[PET-OMAD-S (machine-learned potential)] MgCdO2 (space group P4/mmm): volume of the conventional unit cell = 46.22 Å³, number of formula units Z = 1, volume per atom = 11.55 Å³